{"compound": "YScSn", "space_group": "P4/nmm", "method": "r²SCAN", "unit cell volume [Å³]": 159.0, "number of atoms in the cell": 6}
{"compound": "LiPtIn₂", "space_group": "Fm3̄m", "method": "GGA-PBEsol", "unit cell volume (16 atoms) [Å³]": 276.1}
{"compound": "Cs₅SrCaP₃", "space_group": "I4̄m2", "method": "PET-OMat-S+D3(BJ) (machine-learned potential)", "unit cell volume (20 atoms) [Å³]": 752.0}
{"compound": "Si2CGe", "space_group": "R3m", "method": "GGA-PBEsol", "unit cell volume (hexagonal axes, 12 atoms) [Å³]": 188.2}
{"compound": "WNb₂Mo₃Co₇", "space_group": "R3m", "method": "r²SCAN", "remark": "doubtful", "unit cell volume (hexagonal axes) [Å³]": 514.4, "number of atoms in the cell": 39, "volume per atom [Å³]": 13.19}
{"compound": "TiSe", "space_group": "P6₃/mmc", "method": "HISS", "unit cell volume (4 atoms) [Å³]": 65.94}
{"compound": "Ca2Mn12As7", "space_group": "P-6", "method": "r²SCAN", "unit cell volume (Z = 1) [Å³]": 351.5, "volume per atom [Å³]": 16.74}
{"compound": "Nb", "space_group": "Im-3m", "method": "MEAM (force field)", "unit cell volume [Å³]": 36.02, "number of atoms in the cell": 2}
{"compound": "Ni₂SiO₄ spinel", "method": "GGA-PBEsol", "unit cell volume [Å³]": 514.6, "number of atoms in the cell": 56}
{"compound": "Ba₄Pd₄Li₃AgZn₄", "space_group": "R3m", "method": "r²SCAN", "unit cell volume (hexagonal axes, 48 atoms) [Å³]": 1180, "volume per atom [Å³]": 24.58}
{"compound": "CsNiGaF6", "space_group": "Imma", "method": "r2SCAN+U", "unit cell volume (36 atoms) [Å³]": 541.1, "volume per atom [Å³]": 15.03}
{"compound": "Sc₂Au", "space_group": "Pnma", "method": "r²SCAN", "unit cell volume (12 atoms) [Å³]": 255.1, "volume per atom [Å³]": 21.26}